First-principles data

monoclinic Y2O3 [C2/m] | r2SCAN+rVV10 | magnetic moment 0.00 μB per atom
LiCu5Be(BF4)F12 [#2] | r2SCAN+rVV10 | crystal density 4.12 g/cm^3 | energy above the convex hull of competing phases 29 meV atom⁻¹ | atomization energy per atom 4.32 eV/atom
AlBAs2 [#115] | r2SCAN | harmonic mean of the directional hole effective masses 0.232 m₀
chalcopyrite BeSiAs2 | r2SCAN | bulk elastic modulus 84 GPa
ZrIn3 [#139] | r2SCAN | bulk resistivity at room temperature 14.1 μΩ·cm
Na2ZnBr4 [#62] | r2SCAN+rVV10 | crystal density 3.57 g/cm^3 | energy above the convex hull of competing phases -2 meV atom⁻¹ | atomization energy per atom 2.87 eV/atom
K2CaSiTe4 [#121] | r2SCAN+rVV10 | formation energy from the elements -1.04 eV/atom
Al3CrO6 [#12], double counting: following, kelvin: 600 | PBEsol+DMFT at 600 K, paramagnetic | PM-phase electronic gap within DMFT 2.8 eV | max. long-lived local moment m_z (DMFT, PM phase) 3.0 μ_B | maximum DMFT instantaneous local moment √⟨m_z²⟩ 3.09 μ_B
Co2ReO6 [#102], double counting: following, kelvin: 600 | PBEsol+DMFT at 600 K | smaller of the magnetic-ion shares of the valence and conduction band edge states in DMFT, taken as 0 when no gap exists or a wide band sets it 11 %
Na2HgGeTe4 [#121] | HSEsol | theoretical electronic band gap 0.45 eV
B2 TiOs [#221] | r2SCAN | average DOS within approximately ±0.2 eV of the Fermi level 0.185 states/eV per atom | Drude ħω_p (rms average over x, y and z) 4.208 eV | (ρλ)_avg over directions 21.85 10⁻¹⁶ Ω m²
Na2BiF5 [#8] | r2SCAN | formation energy from the elements -2.76 eV/atom
LaYO3 [#156], external pressure of 3 GPa | PBEsol | volume change -2.216 %
FeRhSb [#216], double counting: fixed, kelvin: 600 | PBEsol+DMFT at 600 K with a fixed double counting, paramagnetic | E_g (DMFT, paramagnetic) 0.0 eV | max. long-lived local moment m_z (DMFT, PM phase) 2.8 μ_B | maximum DMFT instantaneous local moment √⟨m_z²⟩ 2.92 μ_B
TiRuAl2 [#216] | r2SCAN | atomic volume 14.3 Å3/atom
SrHgTl2 [#63] | r2SCAN | crystal density 9.77 g/cm^3 | energy above the convex hull of competing phases 11 meV atom⁻¹ | atomization energy per atom 1.97 eV/atom | DOS at E_F 0.48 per eV per atom
ordered Mg0.5Zn0.5O, (11-20)-oriented film, around 8 Å thick, {110} surface in the parent cubic setting | HSE06@PBE | theoretical electronic band gap 3.68 eV
ScTlMo2O8 [P-3m1], -2.4% uniaxial strain along [0001] | PBEsol | lattice parameter a 5.832 Å | lattice parameter c 7.170 Å | crystal density 4.476 g/cm^3 | mean NN distance 1.880 Å | smallest first-neighbour distance of molybdenum 1.724 Å | distance from molybdenum to the furthest atom in its first coordination sphere 1.783 Å
Cs2Ca2BrCl5 [#83] | r2SCAN+rVV10 | formation energy from the elements -2.61 eV/atom
InAl3B2N6 [#156] | r2SCAN+rVV10 | theoretical electronic band gap 1.22 eV
BaReN3 [#57] | PBE | crystal density 6.83 g/cm^3 | energy above the convex hull of competing phases -128 meV atom⁻¹ | atomization energy per atom 5.64 eV/atom
SrAuSi [P-6m2] | isotropic Eliashberg theory in PBEsol | T_c (isotropic Migdal–Eliashberg) 0.8 K
IrPtSnSb [#156] | r2SCAN | formation energy from the elements -0.40 eV/atom
LuAlTeO6 [#149] | r2SCAN | atomic volume 11.5 Å3/atom
Tl4SiO4 [#82] | HSE06 | theoretical smallest direct gap 3.04 eV
suredaite (PbSnS3) | r2SCAN+rVV10, averaged at 300 K | average hole effective mass 0.69 m₀
NaSrGaH6 [#216] | r2SCAN+rVV10 | crystal density 2.29 g/cm^3 | energy above the convex hull of competing phases 282 meV atom⁻¹ | atomization energy per atom 2.29 eV/atom
MgCdS2 [P3m1], on the lattice of MgCdSe2 | HSE06@PBE | theoretical electronic band gap 2.41 eV
Mg5TeO6(TeO3)2 [#146] | r2SCAN+rVV10 | crystal density 4.61 g/cm^3 | energy above the convex hull of competing phases 33 meV atom⁻¹ | atomization energy per atom 4.68 eV/atom
U5Ge3C [#193] | r2SCAN | crystal density 12.08 g/cm^3 | energy above the convex hull of competing phases -50 meV atom⁻¹ | atomization energy per atom 5.57 eV/atom | DOS at E_F 0.85 per eV per atom
TiAu2 [#71] | r2SCAN | crystal density 14.51 g/cm^3 | energy above the convex hull of competing phases -63 meV atom⁻¹ | atomization energy per atom 4.33 eV/atom | DOS at E_F 0.35 per eV per atom
Mn2VGa [#225] | r2SCAN | crystal density 6.91 g/cm^3 | energy above the convex hull of competing phases -42 meV atom⁻¹ | atomization energy per atom 3.80 eV/atom | DOS at E_F 0.49 per eV per atom